compound, method, minimum nickel–fluorine bond distance d_min [Å], minimum cesium–fluorine bond distance d_min [Å]
6H-cesium nickel fluoride, r2SCAN+U, 2.03, 3.02